DFT results

Q: What does r2SCAN+rVV10 give for TaHf2S2Se4 [P3m1]?
A: The volume of the unit cell (Z = 1) is 208.8 Å³.

Task: estimate the DFT-r2SCAN result for HfTiN [P3m1].
Answer: unit cell volume 41.94 Å³, number of atoms in the cell 3 and volume per atom 13.98 Å³

Q: What does DFT-r2SCAN give for monoclinic Li11N4 [Pm, monoclinic]?
A: The volume of the unit cell is 132.9 Å³ and the number of formula units Z is 1.

Task: estimate the DFT-PBEsol result for L12 FePt3 (remark: not the ground state).
Answer: cell volume (4 atoms) 57.35 Å³

Task: estimate the DFT (LDA) result for rhombohedral InSe.
Answer: unit cell volume (hexagonal axes) 334.7 Å³ and number of formula units Z 6

Task: estimate the DFT-r2SCAN result for FeCo3Ni2 [Cmmm].
Answer: unit cell volume 130.4 Å³ and number of atoms in the cell 12

Task: estimate the PET-MAD-S 1.6 (machine-learned potential) result for TaZrPt2Te8 [P2/m] (remark: doubtful: it relaxed to a cell whose proportions differ from the given one's by over 8%).
Answer: unit cell volume (12 atoms) 350.9 Å³

Task: estimate the GFN1-xTB (tight binding) result for GaAlP2 [P-4m2].
Answer: volume of the conventional unit cell 87.66 Å³ and number of formula units Z 1

Task: estimate the DFT-HSE06 result for PtNi3Si2 [P4mm].
Answer: unit cell volume (6 atoms) 71.41 Å³

Task: estimate the DFT-r2SCAN result for Zr3WN4 [Pm-3m].
Answer: conventional cell volume (Z = 1) 92.16 Å³ and volume per atom 11.52 Å³

Q: What does DFT-r2SCAN give for tetragonal BiGd2 [I4/mmm, tetragonal]?
A: The volume of the unit cell is 368.9 Å³ and the number of atoms in the cell is 12.

Task: estimate the SevenNet-0 (machine-learned potential) result for hexagonal AgS3SeTeY3 [P-6, hexagonal].
Answer: cell volume 346.7 Å³ and number of formula units Z 1

Q: What does DFT-r2SCAN give for Sr2RhGa6 [P-3m1]?
A: The cell volume V (9 atoms) is 182.9 Å³ and the volume per atom is 20.32 Å³.

Q: What does BEEF-vdW give for trigonal F6SrW [P312, trigonal]?
A: The cell volume V is 142.6 Å³, the number of formula units Z is 1 and the volume per atom is 17.83 Å³.

Q: What does DFT-r2SCAN give for trigonal O12Te2Ti3 [P-3, trigonal]?
A: The volume of the conventional unit cell (Z = 1) is 215.9 Å³.

Q: What does DFT-r2SCAN give for monoclinic BaO4Sc2 [C2/c, monoclinic]?
A: The unit cell volume is 1174 Å³, the number of atoms in the cell is 84 and the volume per atom is 13.98 Å³.

Task: estimate the MACE-MPA-0 (machine-learned potential) result for monoclinic In2O4Sr [P2_1, monoclinic].
Answer: volume of the conventional unit cell (28 atoms) 460.1 Å³

Q: What does r2SCAN+rVV10 give for tetragonal InNaTe2 [I-42d, tetragonal]?
A: The unit-cell volume is 595.7 Å³, the number of formula units Z is 4 and the volume per atom is 37.23 Å³.

Task: estimate the DFT-r2SCAN result for monoclinic Hf10N12Sc [C2/m, monoclinic].
Answer: unit cell volume (46 atoms) 548.8 Å³

Q: What does PET-OMat-S (machine-learned potential) give for wurtzite HgS [P63mc]?
A: The cell volume V is 108.1 Å³, the number of atoms in the cell is 4 and the volume per atom is 27.01 Å³.

Q: What does DFT-r2SCAN give for Cu3Au-type InLa3?
A: The unit cell volume (4 atoms) is 131.2 Å³.

Task: estimate the DFT-r2SCAN result for tetragonal Pd5Zr3 [P4/mmm, tetragonal].
Answer: volume of the unit cell (Z = 1) 140.7 Å³

Q: What does DFT-r2SCAN give for triclinic F48MgRu8Sr7 [P1, triclinic]?
A: The cell volume V (64 atoms) is 849.3 Å³ and the volume per atom is 13.27 Å³.

Q: What does r2SCAN+rVV10 give for monoclinic MnNiSe3 [P2_1/c, monoclinic]?
A: The volume of the unit cell is 203.9 Å³, the number of formula units Z is 2 and the volume per atom is 20.39 Å³.

Q: What does rigid-ion Morse (force field) give for monoclinic GeO7Sc2Si [Cm, monoclinic]?
A: The unit cell volume is 266.9 Å³ and the number of formula units Z is 2.

Q: What does DFT-r2SCAN give for hexagonal HfZr2 [P-6m2, hexagonal]?
A: The volume of the conventional unit cell is 68.55 Å³ and the number of atoms in the cell is 3.

Q: What does DFT-PBEsol give for trigonal Br6CsGeSb [P312, trigonal]?
A: The cell volume is 359.8 Å³, the number of formula units Z is 1 and the volume per atom is 39.98 Å³.

Q: What does DFT-PBEsol give for monoclinic AgAu5O4 [C2/m, monoclinic]?
A: The cell volume V (20 atoms) is 320.0 Å³ and the volume per atom is 16.00 Å³.

Task: estimate the DFT-r2SCAN result for HgSiSbAs [I212121].
Answer: unit cell volume 435.8 Å³ and number of atoms in the cell 16

Task: estimate the rVV10 result for RuAl2 [P-3m1].
Answer: unit cell volume 45.55 Å³ and number of formula units Z 1

Q: What does DFT-r2SCAN give for aurostibite (AuSb2)?
A: The unit-cell volume is 305.5 Å³ and the number of atoms in the cell is 12.

Task: estimate the MACE-MPA-0 (a learned potential that was trained on PBE), at its own relaxed structure and not DFT's result for tetragonal FeRh2Sn [I4/mmm, tetragonal].
Answer: unit cell volume (8 atoms) 122.1 Å³